First-principles data

orthorhombic YAg$_{2}$Hg [Pmmn, No. 59]
functional: r²SCAN+rVV10, from the Fermi surface
mean plasma energy ħω_p: 4.26 eV

trigonal LiMnTe$_{2}$ [P3m1, No. 156]
functional: r²SCAN, from the Fermi surface
mean plasma energy ħω_p: 2.72 eV

tetragonal Zr$_{3}$Te [I-4, No. 82]
functional: r²SCAN, from the Fermi surface
mean plasma energy ħω_p: 1.36 eV

TlBa2CaCu2O7 [P4/mmm]
functional: r²SCAN+rVV10, from the Fermi surface
mean plasma energy ħω_p: 2.42 eV

tetragonal YB$_{2}$C$_{2}$ [P4/mbm, No. 127]
functional: r²SCAN+rVV10, from the Fermi surface
mean plasma energy ħω_p: 5.25 eV

tetragonal Cs$_{3}$Rh$_{6}$Bi$_{2}$As$_{4}$ [I4/mmm, No. 139]
functional: r²SCAN, from the Fermi surface
mean plasma energy ħω_p: 3.03 eV

tetragonal MoPd$_{4}$ [I4/m, No. 87]
functional: r²SCAN, from the Fermi surface
mean plasma energy ħω_p: 4.11 eV

trigonal PbSiP [P-3m1, No. 164]
functional: r²SCAN, from the Fermi surface
mean plasma energy ħω_p: 4.13 eV